Task: estimate the DFT-PBEsol result for CMn3Ti3 [Fd-3m, no. 227].
Answer: computed VBM–CBM gap 0.00 eV

Q: What does r²SCAN shifted to the HSE06 gap give for trigonal CeO$_6$PbW [P$\bar{3}$1c, trigonal]?
A: The computed E$_{onset}$ − E$_g$ is 0.52 eV, the direct-transition absorption onset at α = 10 × 10⁴ cm⁻¹ is 3.68 eV, the α$_{direct}$ at λ = 589 nm is 0.00 per μm and the ideal solar conversion efficiency of a 0.5 micron thick PV cell without phonon-assisted absorption is 3.1 %.

Q: What does DFT-r2SCAN give for Zn2VO4 [P4122] (remark: the magnetic order is undecided)?
A: The maximum on-site magnetic moment is 0.80 μB, the magnetization is 0.16 T and the energy of the lowest non-ferromagnetic order relative to the ferromagnetic state is 1 meV per magnetic atom.

Task: estimate the HSE06 + spin-orbit coupling result for tetragonal LiRh$_2$Si$_2$ [P4/mbm, tetragonal].
Answer: intrinsic a-axis conductivity per unit relaxation time (σ$_a$/τ) at T = 300 K 380 ×10¹⁸ per Ω m s, intrinsic a-axis conductivity per unit relaxation time (σ$_a$/τ) at T = 600 K 380 ×10¹⁸ per Ω m s, intrinsic a-axis conductivity per unit relaxation time (σ$_a$/τ) at T = 900 K 390 ×10¹⁸ per Ω m s, relaxation-time-normalized electrical conductivity of the undoped crystal parallel to the c axis at 300 K 500 ×10¹⁸ per Ω m s, relaxation-time-normalized electrical conductivity of the undoped crystal parallel to the c axis at 600 K 500 ×10¹⁸ per Ω m s and relaxation-time-normalized electrical conductivity of the undoped crystal parallel to the c axis at 900 K 500 ×10¹⁸ per Ω m s

Q: What does DFT-r2SCAN give for orthorhombic Ge$_3$La$_3$Pt$_2$ [Cmcm, orthorhombic]?
A: The D(E$_F$) with spin-orbit interaction is 0.29 per eV per atom.

Q: What does HSE06 + spin-orbit coupling give for holes in triclinic Br$_2$PdSe$_6$ [P$\bar{1}$, triclinic]?
A: The Seebeck coefficient α for a doping density of 1e+18/cm³ at 900 K is 703 uV/K, the Seebeck coefficient α for a doping density of 1e+19/cm³ at 900 K is 506 uV/K, the Seebeck coefficient α for a doping density of 1e+20/cm³ at 900 K is 311 uV/K and the Seebeck coefficient α for a doping density of 1e+21/cm³ at 900 K is 133 uV/K.

Task: estimate the DFT-r2SCAN result for tetragonal CuGeNb [I4/mmm, tetragonal].
Answer: modulus of the copper nuclear quadrupole coupling e²Qq/h 19.0 MHz, highest ν$_{NQR}$(Cu) 9.51 MHz, V$_{zz}$(Ge) 2.72 ×10²¹ V/m², EFG asymmetry (Ge) 0.00, modulus of the germanium nuclear quadrupole coupling e²Qq/h 12.9 MHz and highest ν$_{NQR}$(Ge) 2.15 MHz

Q: What does DFT-r2SCAN give for a neutral germanium-on-tin antisite defect (next to 2 Ge and 2 Sn) in orthorhombic ordered Sn$_{0.375}$Si$_{0.125}$Ge$_{0.5}$ [Amm2, orthorhombic] (32-atom supercell, referenced to the pure elements)?
A: The formation energy is -0.23 eV.

Q: What does DFT-r2SCAN give for cubic Au$_7$Cu [Fm$\bar{3}$m, cubic]?
A: The L* value is 80, the colour parameter a* is 13, the colour coordinate b* is 12 and the chroma C* is 18.

Q: What does DFT-r2SCAN give for tetragonal Nb$_5$Si$_3$ [I4/mcm, tetragonal]?
A: The average Bader volume of Nb is 15.0 Å³ and the average Bader volume of Si is 17.6 Å³.

Task: estimate the DFT-r2SCAN result for tetragonal ordered Ta$_{0.5}$Nb$_{0.5}$Fe [P4/mmm, tetragonal].
Answer: interband part of Im ε(ω) at a photon energy of 0.5 eV 28, interband part of Im ε(ω) at a photon energy of 0.75 eV 27, interband part of Im ε(ω) at a photon energy of 1 eV 33, interband part of Im ε(ω) at a photon energy of 1.25 eV 37, interband part of Im ε(ω) at a photon energy of 1.5 eV 30 and interband part of Im ε(ω) at a photon energy of 2 eV 22

Task: estimate the DFT-r2SCAN result for tetragonal AgPt$_2$Y [P4/mmm, tetragonal].
Answer: unscreened plasma frequency 3.79 eV, rms electron group velocity at E$_F$ 8.08 ×10⁵ m/s, resistivity–mean free path product (ρλ) 29.9 ×10⁻¹⁶ Ω m², minimum unscreened plasma frequency 3.63 eV, Drude plasma energy (maximum over directions) 4.10 eV and figure of merit ρλ along the optimal transport axis 24.5 ×10⁻¹⁶ Ω m²